Calculated properties

Compound, Space group, Theory, Result
FeRuIrGe, F-43m, r2SCAN, "unscreened Drude plasma frequency ħω_p 4.10 eV; energy of the lowest-lying plasmon 21.08 eV; solar absorptance of an opaque sample 48 %; fraction of daylight transmitted by a 10-nm-thick film 16 %; mean ε2 over 800–2500 nm (interband only, no Drude term) 15"
ErIrSi, Pnma, r2SCAN, unscreened Drude plasma frequency ħω_p 2.67 eV; minimum unscreened ħω_p over polarizations 2.18 eV; energy of the lowest-lying plasmon 18.64 eV; solar absorptance of an opaque sample 54 %; fraction of daylight transmitted by a 10-nm-thick film 32 %; width of the hyperbolic region 0.00 eV
orthorhombic Zr2Ag3Au2, Cmmm, r2SCAN, unscreened Drude plasma frequency ħω_p 4.26 eV; minimum unscreened ħω_p over polarizations 2.93 eV; energy of the lowest-lying plasmon 11.20 eV; −ε1/ε2 at 633 nm 0.53; solar absorptance of an opaque sample 37 %; fraction of daylight transmitted by a 10-nm-thick film 26 %
tetragonal MoCo3Ga2, P4/mmm, r2SCAN, unscreened Drude plasma frequency ħω_p 4.16 eV; minimum unscreened ħω_p over polarizations 2.98 eV; energy of the lowest-lying plasmon 15.32 eV; solar absorptance of an opaque sample 43 %; fraction of daylight transmitted by a 10-nm-thick film 21 %; width of the hyperbolic region 0.00 eV
orthorhombic HfNiAl2, Cmcm, r2SCAN, unscreened Drude plasma frequency ħω_p 3.63 eV; minimum unscreened ħω_p over polarizations 3.30 eV; energy of the lowest-lying plasmon 17.47 eV; solar absorptance of an opaque sample 45 %; fraction of daylight transmitted by a 10-nm-thick film 22 %; width of the hyperbolic region 0.00 eV
orthorhombic Ta5Ga, Cmmm, r2SCAN, unscreened Drude plasma frequency ħω_p 4.35 eV; minimum unscreened ħω_p over polarizations 3.66 eV; energy of the lowest-lying plasmon 21.16 eV; −ε1/ε2 at 633 nm 0.03; solar absorptance of an opaque sample 39 %; fraction of daylight transmitted by a 10-nm-thick film 20 %
CaRhGe, P21/c, r2SCAN, unscreened Drude plasma frequency ħω_p 2.49 eV; minimum unscreened ħω_p over polarizations 1.82 eV; energy of the lowest-lying plasmon 13.80 eV; −ε1/ε2 at 633 nm 0.02; solar absorptance of an opaque sample 47 %; fraction of daylight transmitted by a 10-nm-thick film 32 %
monoclinic Ba4Bi5As2, P2/m, r2SCAN+rVV10, unscreened Drude plasma frequency ħω_p 3.74 eV; minimum unscreened ħω_p over polarizations 2.58 eV; energy of the lowest-lying plasmon 10.80 eV; −ε1/ε2 at 633 nm 0.35; solar absorptance of an opaque sample 47 %
La7Bi3N2, I4/mmm, r2SCAN+rVV10, unscreened Drude plasma frequency ħω_p 3.21 eV; minimum unscreened ħω_p over polarizations 1.43 eV; energy of the lowest-lying plasmon 10.97 eV; solar absorptance of an opaque sample 54 %; fraction of daylight transmitted by a 10-nm-thick film 45 %; width of the hyperbolic region 0.00 eV
orthorhombic PtAgAu2, Cmmm, r2SCAN, unscreened Drude plasma frequency ħω_p 6.49 eV; minimum unscreened ħω_p over polarizations 6.02 eV; energy of the lowest-lying plasmon 22.16 eV; −ε1/ε2 at 633 nm 0.52; solar absorptance of an opaque sample 32 %; fraction of daylight transmitted by a 10-nm-thick film 28 %
tetragonal Ba2Pd4GeBi3, P-4m2, r2SCAN+rVV10, unscreened Drude plasma frequency ħω_p 4.23 eV; minimum unscreened ħω_p over polarizations 2.30 eV; energy of the lowest-lying plasmon 10.88 eV; −ε1/ε2 at 633 nm 0.76; solar absorptance of an opaque sample 41 %; fraction of daylight transmitted by a 10-nm-thick film 55 %
tetragonal Sr2Ag3AuSb4, P-4m2, r2SCAN+rVV10, unscreened Drude plasma frequency ħω_p 4.39 eV; minimum unscreened ħω_p over polarizations 1.72 eV; energy of the lowest-lying plasmon 11.96 eV; solar absorptance of an opaque sample 48 %; fraction of daylight transmitted by a 10-nm-thick film 30 %; width of the hyperbolic region 0.64 eV
tetragonal YNbAl, P4/nmm, r2SCAN, unscreened Drude plasma frequency ħω_p 3.59 eV; minimum unscreened ħω_p over polarizations 2.00 eV; energy of the lowest-lying plasmon 6.70 eV; solar absorptance of an opaque sample 44 %; fraction of daylight transmitted by a 10-nm-thick film 27 %; width of the hyperbolic region 0.00 eV
monoclinic MgHfNb2N4, P2/m, r2SCAN, unscreened Drude plasma frequency ħω_p 5.61 eV; minimum unscreened ħω_p over polarizations 3.59 eV; energy of the lowest-lying plasmon 2.49 eV; width of the transparent region above the plasmon frequency 0.00 eV; −ε1/ε2 at 633 nm 0.35; solar absorptance of an opaque sample 37 %
Nb4RuIr3, Pmmm, r2SCAN, unscreened Drude plasma frequency ħω_p 7.18 eV; minimum unscreened ħω_p over polarizations 6.96 eV; energy of the lowest-lying plasmon 12.99 eV; solar absorptance of an opaque sample 35 %; fraction of daylight transmitted by a 10-nm-thick film 12 %; width of the hyperbolic region 0.00 eV
rhombohedral Hf4AuC2N, R-3m, r2SCAN, unscreened Drude plasma frequency ħω_p 4.21 eV; minimum unscreened ħω_p over polarizations 2.89 eV; energy of the lowest-lying plasmon 16.09 eV; −ε1/ε2 at 633 nm 0.03; solar absorptance of an opaque sample 46 %; fraction of daylight transmitted by a 10-nm-thick film 37 %